Computed values

Within HSE06, KRb3Li4Te4 (space group P-1) is found to have a V/N of 31.9 Å3/atom.
Within r2SCAN, tetragonal La5Ru2In (space group I4/mcm) is found to have a V/N of 29.2 Å3/atom.
Within PET-OMAD-S (machine-learned potential), tetragonal Y2Zn2Cd (space group P4/mbm) is found to have a V/N of 21.8 Å3/atom.
Ni2PdO4 (space group Cmmm) was studied in HISS, where its V/N equals 10.5 Å3/atom.
Within LDA, orthorhombic CoNiAgCu (space group Pmm2) is found to have a V/N of 11.8 Å3/atom.
Within r2SCAN, monoclinic Y3SnSe2 (space group C2/m) is found to have a V/N of 26.2 Å3/atom.
Within HSE06, tetragonal CaSiAs2 (space group I-42d) is found to have a V/N of 24.2 Å3/atom.
Within PBEsol, Ga2NAs (space group P-4m2) is found to have a V/N of 16.3 Å3/atom.